Task: estimate the r2SCAN+rVV10 result for the hexagonal TaSi2(0001)/tetragonal FePt(101) interface.
Answer: separation work 4.35 J/m^2, shortest nearest-neighbour distance across the interface 2.35 Å and Φ(TaSi2) − Φ(FePt) -0.59 eV

Task: estimate the r2SCAN+rVV10 result for Rh(001)/LaPO4(010) (remark: this method failed a lab check: a work of adhesion's change between two substrates).
Answer: ideal work of separation (W_sep) 0.86 J/m^2, W_adh (upper limit 2 × metal surface energy) 0.86 J/m^2 and equilibrium contact angle 136 °